Calculated properties

[HSE06 hybrid DFT] CsTlO2 in No. 166: theoretical VBM–CBM gap = 2.09 eV
[HSE06 with spin–orbit coupling] Sr2AlSiP in P21/m: n_i at 600 K = 5.8e+16 cm^-3, n_i at 900 K = 1.3e+18 cm^-3
[r2SCAN meta-GGA] Mg3Nb2O8 in No. 12: highest principal lattice thermal conductivity (LTC) at room temperature from an r2SCAN phonon BTE calculation = 11.59 W/mK
[r²SCAN+rVV10] K5SnBi3 in No. 14: enthalpy of formation = -0.48 eV per atom